DFT results

ordered Ga<sub>0.75</sub>Al<sub>0.25</sub>P<sub>0.25</sub>As<sub>0.75</sub> in No. 160 was studied in PET-MAD-S 1.6+D3(BJ) (machine-learned potential), where its conventional cell volume (hexagonal axes, 24 atoms) equals 523.9 Å³ and its volume per atom equals 21.83 Å³.

Within B3LYP, galenobismutite (PbBi<sub>2</sub>S<sub>4</sub>) (remark: it relaxed far from the starting structure) is found to have a unit cell volume (Z = 4) of 804.2 Å³ and a volume per atom of 28.72 Å³.

cubic SrTiO<sub>3</sub> was studied in DFT-PBEsol, where its volume of the conventional unit cell equals 58.92 Å³ and its number of formula units Z equals 1.

Y5N4 in R-3m was studied in r2SCAN+D3(BJ), where its cell volume V (hexagonal axes) equals 447.1 Å³ and its number of formula units Z equals 3.

Within DFT-PBEsol, LaRu<sub>2</sub>P<sub>2</sub> in No. 139 is found to have a volume of the unit cell of 170.6 Å³ and a number of formula units Z of 2.

Within MACE-MPA-0 (machine-learned potential), Cd<sub>3</sub>Zn<sub>5</sub>O<sub>8</sub> in No. 38 is found to have a cell volume V of 445.9 Å³ and a number of formula units Z of 2.

Ge<sub>5</sub>SiN<sub>8</sub> in No. 82 was studied in PET-MAD-S 1.6 (machine-learned potential), where its unit cell volume equals 306.0 Å³ and its number of formula units Z equals 2.

Within MACE-MPA-0+D3(BJ) (machine-learned potential), ordered CdS<sub>0.5</sub>Se<sub>0.5</sub> in No. 156 is found to have a unit-cell volume of 108.3 Å³ and a number of atoms in the cell of 4.

Y<sub>2</sub>CrCo<sub>3</sub> in No. 166 was studied in DFT-PBEsol, where its volume of the unit cell (hexagonal axes) equals 265.3 Å³ and its number of formula units Z equals 3.

Al<sub>2</sub>Ti<sub>2</sub>O<sub>7</sub> in No. 227 was studied in CHGNet 0.3.0 (machine-learned potential), where its cell volume V equals 883.1 Å³, its number of atoms in the cell equals 88 and its volume per atom equals 10.04 Å³.

Within DFT (LDA), CaCuSn in No. 129 is found to have a volume of the conventional unit cell (6 atoms) of 129.7 Å³.

SrYZn in No. 139 was studied in DFT (r2SCAN), where its cell volume equals 386.3 Å³ and its number of formula units Z equals 4.